hybrid DFT (HSE06) gives BeF6LuRb (P2_1/m) an atomic volume of 14 Å³/atom. DFT (LDA) gives EuScZn4 (Pmmm) a net magnetic moment μ of 1.2 μ_B/atom. DFT (r2SCAN) predicts that TiV2Mo (P4/mmm) has an electric field gradient (EFG) V_zz at titanium nuclei of -0.78 ×10²¹ V/m², a η_Q(Ti) of 0.14, a Ti quadrupolar coupling magnitude of 4.66 MHz, a frequency of the uppermost Ti NQR line of 0.997 MHz, an electric field gradient (EFG) V_zz at vanadium nuclei of -0.20 ×10²¹ V/m² and a η_Q(V) of 0.79. r²SCAN+D3(BJ) gives C26H26Br2N2Te3 (P-1) an electron effective mass of 1.65 m0. DFT (r2SCAN) gives SrMgZn2In2 (P-3m1) a plasma frequency of 4.81 eV, an rms Fermi velocity ⟨v_F²⟩^(1/2) of 8.09 ×10⁵ m/s, a ρλ of 18.2 ×10⁻¹⁶ Ω m², an ω_p,min of 4.45 eV, a largest intraband plasma frequency of 4.98 eV and a best-axis ρλ of 17.1 ×10⁻¹⁶ Ω m². DFT (r2SCAN) predicts that the (100) half-Heusler NiSbTb surface (Ni termination above TbSb, from the bulk band edges) (remark: 4f levels left out) has a surface ionisation energy of 3.9 eV. DFT (PBEsol) gives AgHoO2 (R-3m) (remark: not the ground state) a maximum site-projected spin moment of 3.821 Bohr magnetons. DFT (r2SCAN) gives Ag5Sr (P6/mmm) an Ag 4d electron count per atom (filled states) of 9.9 and an occupied Ag 4d band centre relative to E_F of -4.92 eV. G0W0 from r²SCAN gives RbZnCl3 (Cmc21) a calculated difference between the direct and fundamental G0W0 band gaps without excitonic effects of 0.00 eV. DFT (r2SCAN) predicts that α-BiClO3Se has a G of 17.9 GPa, an E-modulus of 42.9 GPa, a lateral contraction ratio ν of 0.20, a density ρ of 5.45 g/cm^3, an inverse volume compressibility of 20.9 GPa and a universal elastic anisotropy (A_U) of 2.1. DFT (PBEsol) gives the (001) Ca2CdO3 surface (Immm) (10.0 Å thick layer) a surface formation energy of 1.5 J m-2. DFT (r2SCAN) gives Sr2Pd2In (Fdd2) a hyperbolic bandwidth of 0.00 eV and an absorptive part ε_2 of the interband dielectric function averaged from 800 to 2500 nm of 41. hybrid DFT (HSE06) predicts that ordered AuIn0.5Ga0.5Se0.5Te1.5 (P1) (under 6 GPa) (remark: without LO-TO splitting) has a highest Γ-point phonon frequency of 263 cm-1. HISS gives Ga2InZr (I-4m2) (keeping the ZrInAl2 lattice) a mean density of states in a window of roughly ±0.2 eV centred on E_F of 0.252 states/eV per atom and an average band velocity magnitude at E_F of 8.642 10⁵ m/s. DFT (r2SCAN) predicts that F6K3Tm (P2_1/c) (remark: 4f levels left out) has a calculated band gap of 7.4 eV. r²SCAN+rVV10 gives monolayer PtTe2 on Ag(111) an unrelaxed W_sep of 0.966 J m-2, a vertical separation d_z at the interface of 2.657 angstrom and a contact work function of 4.392 eV. r²SCAN with HSE06 band edges predicts that a native bromine interstitial in Br4Li2Mg (Cmmm) has a charge-state transition level (+1/0) referenced to the VBM of 2.33 eV, a charge-state transition level (+1/0) under the CBM of 3.47 eV, a charge-state transition level (0/-1) referenced to the VBM of 3.05 eV and a charge-state transition level (0/-1) under the CBM of 2.76 eV. r²SCAN with HSE06 band edges gives the arsenic vacancy in ordered ZnGeAs0.5P1.5 (C2) (in the growth regime where the defect forms most readily) (remark: further charges may be stable) an E_f(q = 0, E_F = E_VBM) of 1.74 eV and an E_f(q = -1, E_F = E_VBM) of 2.40 eV. DFT (r2SCAN) predicts that As2AuGd (Pnma) has a Bader partial charge averaged over Gd sites of 1.67 e, a Bader partial charge averaged over Au sites of -0.29 e and a Bader partial charge averaged over As sites of -0.69 e. DFT (r2SCAN) gives Pt4Th3 (R-3) a mean atoms-in-molecules (AIM) basin volume for Th of 20.7 Å^3 and a mean atoms-in-molecules (AIM) basin volume for Pt of 24.3 Å^3. DFT (r2SCAN) gives AlAsO4 (aluminum orthoarsenate) (I-4) an average second-order on-site IFC of Al atoms of 455 N/m, an average second-order on-site IFC of As atoms of 873 N/m and an average second-order on-site IFC of O atoms of 335 N/m. DFT (r2SCAN) gives CuOSY (Pmmn) a formation energy relative to the convex hull of 71 meV per atom, a cohesive energy of the solid of 5.66 eV atom⁻¹ and a density ρ of 4.86 g/cm^3. DFT (r2SCAN) gives Ag2MgS4Sn (I-42m) an E_form of -0.7 eV atom⁻¹. DFT (r2SCAN) gives Hf3TaZn2 (P4/mmm) a Hf 5d electron count per atom (filled states) of 3.3, an occupied Hf 5d band centre relative to E_F of -1.88 eV, a Ta 5d electron count per atom (filled states) of 4.0, an occupied Ta 5d band centre relative to E_F of -1.70 eV, a Zn 3d electron count per atom (filled states) of 9.9 and an occupied Zn 3d band centre relative to E_F of -7.33 eV. DFT (r2SCAN) predicts that Ge2O4Sn (P4_2/mbc) has a formation energy relative to the convex hull of 142 meV per atom, a cohesive energy of the solid of 4.64 eV atom⁻¹, a density ρ of 5.16 g/cm^3 and a ΔE_f with SOC of -1.433 eV atom⁻¹. DFT (r2SCAN) predicts that Cu2FNbO4 (C2) has an E_form of -1.9 eV atom⁻¹. Boltzmann equation in PET-MAD, on a structure that the potential relaxed and DFT didn't gives Al2As3KZn (P4_2/mmc) (temperature: 300) a MLIP-BTE ⟨κ_lat⟩ at 300 K of 2.95 W/(m·K), a lattice thermal conductivity (LTC) along the highest-LTC direction, MLFF-based BTE, 300 K of 3.17 W/(m·K), a MLIP-BTE phonon thermal conductivity at 300 K, minimised over all directions of 2.85 W/(m·K), a ratio of κ_L along the most conductive direction to that along the least conductive at 300 K (Boltzmann transport, ML interatomic potential) of 1.11, a mean lattice contribution to the thermal conductivity at 300 K with all elements monoisotopic (Boltzmann equation, machine-learnt potential) of 2.98 W/(m·K) and a mean ratio of phonon linewidth to phonon frequency at 300 K from the Boltzmann equation with MLIP force constants of 1.75 %. DFT (r2SCAN) predicts that Ca4F2O3 (C2/m) has a frequency of the highest phonon mode of 566 cm-1, a highest zone-centre LO frequency of 566 cm-1, a centroid of the phonon DOS of 283 cm-1, a Debye temperature from the mean phonon frequency of 543 K, a widest gap in the phonon density of states of 0 cm-1 and a phonon zero-point energy E_ZP of 52.7 meV per atom. DFT (r2SCAN) predicts that Ca3Rh4Sn2 (C2/m) has a Rh 4d electron count per atom (filled states) of 8.7, an occupied Rh 4d band centre relative to E_F of -2.06 eV, a Sn 5s electron count per atom (filled states) of 1.5, an occupied Sn 5s band centre relative to E_F of -7.98 eV, a Sn 5p electron count per atom (filled states) of 3.0 and an occupied Sn 5p band centre relative to E_F of -3.11 eV. r²SCAN+U+rVV10 gives AsCoCuO5 (P-1) a calculated band gap of 0.3 eV. DFT (r2SCAN) predicts that NbP2S8 (P-4n2) (at 600 K) has a 3rd-order/2nd-order force ratio in percent for thermal displacements with classical statistics of 22, a percent 4-phonon contribution to τ⁻¹ of heat-carrying phonons of 24 and a Wigner coherence term as a percentage of total κ_L of 31. DFT (r2SCAN) predicts that layered antiperovskite Li7O2Br3 (I4/mmm) (at 300 K) has an a-axis lattice thermal conductivity of 2.8 W/(m·K), a lattice contribution to the b-axis thermal conductivity of 2.8 W/(m·K) and a c-axis lattice thermal conductivity of 1.4 W/(m·K).